Computed values

r²SCAN predicts that tetragonal Ti₂Ru (I4/mmm, tetragonal) has a mass per unit volume of 7.18 g cm⁻³, an E_coh of 5.78 eV atom⁻¹ and a total density of states (TDOS) at EF of 0.94 per eV per atom.
r²SCAN predicts that cubic Mn₃AuN (Pm3̄m, cubic) has a mass per unit volume of 9.63 g cm⁻³, an E_coh of 4.08 eV atom⁻¹ and a total density of states (TDOS) at EF of 0.268 per eV per atom.
PBE predicts that orthorhombic BaNiPbSn₃ (Cmcm, orthorhombic) has a mass per unit volume of 7.85 g cm⁻³, an E_hull (compound itself excluded from the hull) of 46 meV per atom, an E_coh of 3.54 eV atom⁻¹ and a total density of states (TDOS) at EF of 0.56 per eV per atom.
r²SCAN gives hexagonal BaZnAl (P6̄m2, hexagonal) a mass per unit volume of 4.24 g cm⁻³, an E_hull (compound itself excluded from the hull) of 74 meV per atom, an E_coh of 2.57 eV atom⁻¹ and a total density of states (TDOS) at EF of 0.70 per eV per atom.
r²SCAN gives ScBe3B2 (P6/mmm) a mass per unit volume of 2.84 g cm⁻³, an E_hull (compound itself excluded from the hull) of 369 meV per atom, an E_coh of 4.73 eV atom⁻¹ and a total density of states (TDOS) at EF of 0.29 per eV per atom.
r²SCAN gives ScTiGe (P4/nmm) a mass per unit volume of 4.93 g cm⁻³, an E_hull (compound itself excluded from the hull) of -42 meV per atom, an E_coh of 5.00 eV atom⁻¹ and a total density of states (TDOS) at EF of 0.63 per eV per atom.
r²SCAN predicts that orthorhombic Si₃As₂P (Amm2, orthorhombic) has a mass per unit volume of 2.93 g cm⁻³ and an E_coh of 3.98 eV atom⁻¹.
r²SCAN gives rhombohedral Cu₃Mg₂GaO₈ (R3̄m, rhombohedral) a mass per unit volume of 5.06 g cm⁻³, an E_hull (compound itself excluded from the hull) of 21 meV per atom and an E_coh of 4.45 eV atom⁻¹.
r²SCAN predicts that orthorhombic NbPdGe (Pnma, orthorhombic) has a mass per unit volume of 9.49 g cm⁻³, an E_hull (compound itself excluded from the hull) of 14 meV per atom, an E_coh of 5.32 eV atom⁻¹ and a total density of states (TDOS) at EF of 0.56 per eV per atom.
r²SCAN predicts that Ba2Si2HF (R3m) has a mass per unit volume of 4.24 g cm⁻³, an E_hull (compound itself excluded from the hull) of 80 meV per atom, an E_coh of 4.12 eV atom⁻¹ and a total density of states (TDOS) at EF of 0.18 per eV per atom.
r²SCAN+rVV10 predicts that trigonal GeMoN₂S (P3m1, trigonal) has a mass per unit volume of 5.72 g cm⁻³ and an E_coh of 5.09 eV atom⁻¹.
r²SCAN+U gives monoclinic Cs₃NiSiO₅ (P2₁, monoclinic) a mass per unit volume of 4.09 g cm⁻³.
r²SCAN gives LaY2B6 (P6/mmm) a mass per unit volume of 5.53 g cm⁻³, an E_hull (compound itself excluded from the hull) of 100 meV per atom, an E_coh of 5.99 eV atom⁻¹ and a total density of states (TDOS) at EF of 0.41 per eV per atom.
r²SCAN predicts that NaMoS2 (C2/c) has a mass per unit volume of 4.07 g cm⁻³ and an E_coh of 4.16 eV atom⁻¹.
r²SCAN+rVV10 gives triclinic KMoO₂(AsO₄) (P1̄, triclinic) a mass per unit volume of 4.04 g cm⁻³ and an E_coh of 4.92 eV atom⁻¹.
r²SCAN+rVV10 predicts that tetragonal WOI₄ (I4/m, tetragonal) has a mass per unit volume of 6.34 g cm⁻³, an E_hull (compound itself excluded from the hull) of -7 meV per atom and an E_coh of 3.49 eV atom⁻¹.
r²SCAN predicts that triclinic Li₂ZrSiO₅ (P1̄, triclinic) has a mass per unit volume of 3.43 g cm⁻³, an E_hull (compound itself excluded from the hull) of 53 meV per atom and an E_coh of 6.10 eV atom⁻¹.
r²SCAN+rVV10 predicts that monoclinic ThHfSe₄ (P2/m, monoclinic) has a mass per unit volume of 6.91 g cm⁻³, an E_hull (compound itself excluded from the hull) of 120 meV per atom and an E_coh of 5.64 eV atom⁻¹.
r²SCAN+rVV10 gives tetragonal BaPb₂Br₂F₄ (I4/mmm, tetragonal) a mass per unit volume of 6.91 g cm⁻³, an E_hull (compound itself excluded from the hull) of 22 meV per atom and an E_coh of 4.31 eV atom⁻¹.
PBEsol predicts that NiZn (Pmma) has a mass per unit volume of 8.97 g cm⁻³ and a total density of states (TDOS) at EF of 0.41 per eV per atom.
r²SCAN gives orthorhombic Na₂TiWO₄ (Pmma, orthorhombic) a mass per unit volume of 6.94 g cm⁻³, an E_hull (compound itself excluded from the hull) of 117 meV per atom and an E_coh of 5.60 eV atom⁻¹.
r²SCAN predicts that Mn2ReO6 (P42/mnm) has a mass per unit volume of 6.95 g cm⁻³, an E_hull (compound itself excluded from the hull) of 33 meV per atom, an E_coh of 5.36 eV atom⁻¹ and a total density of states (TDOS) at EF of 0.18 per eV per atom.
r²SCAN+U predicts that rhombohedral CrWO₃ (R32, rhombohedral) has a mass per unit volume of 8.70 g cm⁻³.
r²SCAN predicts that Ca2Fe3O8 (C2) has a mass per unit volume of 4.07 g cm⁻³, an E_hull (compound itself excluded from the hull) of 34 meV per atom and an E_coh of 5.19 eV atom⁻¹.
r²SCAN+rVV10 gives rhombohedral Cs₂TlSbI₆ (R3̄, rhombohedral) a mass per unit volume of 4.76 g cm⁻³, an E_hull (compound itself excluded from the hull) of 33 meV per atom and an E_coh of 2.56 eV atom⁻¹.
r²SCAN+rVV10 predicts that rhombohedral La₂InBr (R3̄m, rhombohedral) has a mass per unit volume of 6.07 g cm⁻³, an E_coh of 4.19 eV atom⁻¹ and a total density of states (TDOS) at EF of 0.58 per eV per atom.
r²SCAN+rVV10 gives monoclinic KLiBe₅F₁₂ (P2₁, monoclinic) a mass per unit volume of 1.94 g cm⁻³ and an E_coh of 5.15 eV atom⁻¹.
r²SCAN+rVV10 predicts that CsMn2AsPo (Cmcm) has a mass per unit volume of 5.82 g cm⁻³ and an E_coh of 3.31 eV atom⁻¹.
r²SCAN+U predicts that monoclinic FeMoO₄ (P2/c, monoclinic) has a mass per unit volume of 5.36 g cm⁻³ and an E_hull (compound itself excluded from the hull) of 5 meV per atom. In experiments on FeMoO4 (β (MnMoO4 type, monoclinic), C2/m), the density is 4.368 g/cm³ (X-ray density).
r²SCAN predicts that tetragonal Sm₂VO₄(PO₄) (I4̄m2, tetragonal) has a mass per unit volume of 5.28 g cm⁻³ and an E_hull (compound itself excluded from the hull) of 6 meV per atom.
PBEsol predicts that tetragonal ScCuH (P4/nmm, tetragonal) has a mass per unit volume of 5.18 g cm⁻³ and a total density of states (TDOS) at EF of 0.35 per eV per atom.
r²SCAN predicts that rhombohedral Ca₃LaAs₃ (R3c, rhombohedral) has a mass per unit volume of 4.33 g cm⁻³, an E_hull (compound itself excluded from the hull) of 5 meV per atom and an E_coh of 4.19 eV atom⁻¹.